{"compound": "double perovskite InBa₂SbO₆", "method": "r2SCAN", "volume of the conventional unit cell [Å³]": 569.9, "number of atoms in the cell": 40}
{"compound": "cubic TcGaLaSrO₆", "space_group": "P-43m", "method": "HSE06", "conventional cell volume [Å³]": 481.2, "number of atoms in the cell": 40}
{"compound": "trigonal ZnMg₂Li₃As₃", "space_group": "P3m1", "method": "r2SCAN", "volume of the unit cell [Å³]": 168.2, "number of formula units Z": 1, "volume per atom [Å³]": 18.69}
{"compound": "rhombohedral Au₃In₂Sb₅", "space_group": "R3m", "method": "MACE-MPA-0 (machine-learned potential)", "unit cell volume (hexagonal axes, Z = 3) [Å³]": 968.4}